Computed values

1. TmMn<sub>6</sub>Ge<sub>6</sub> [P6/mmm]: DFT (r2SCAN) K<sub>0</sub> 136 GPa
2. Zr<sub>2</sub>PtAu<sub>3</sub> [P4mm]: DFT (r2SCAN) K<sub>0</sub> 172 GPa
3. YFeAl<sub>2</sub> [Cmcm]: DFT (r2SCAN) K<sub>0</sub> 86 GPa
4. Ti2SiSb3 [P-4m2]: SevenNet-l3i5 (machine-learned potential) K<sub>0</sub> 90 GPa
5. Rh<sub>2</sub>PdPt<sub>3</sub> [P4/mmm]: DFT (r2SCAN) K<sub>0</sub> 246 GPa
6. testibiopalladite (PdSbTe): DFT (r2SCAN) K<sub>0</sub> 85 GPa
7. La<sub>2</sub>Pd<sub>4</sub>Zn<sub>3</sub> [Cmce]: DFT (r2SCAN) K<sub>0</sub> 99 GPa
8. CrCo<sub>2</sub>Zn [Fm-3m]: PET-OMat-S (machine-learned potential) K<sub>0</sub> 197 GPa
9. Li<sub>2</sub>Ag<sub>5</sub>Cd<sub>5</sub> [P3m1]: r2SCAN+rVV10 K<sub>0</sub> 77 GPa
10. melilite-type Y<sub>2</sub>Be<sub>2</sub>SiO<sub>7</sub>: DFT (r2SCAN) K<sub>0</sub> 173 GPa
11. TiNbZn<sub>6</sub> [P4/mmm]: DFT (r2SCAN) K<sub>0</sub> 120 GPa
12. Mg<sub>5</sub>Ga [Cmmm]: DFT (r2SCAN) K<sub>0</sub> 44 GPa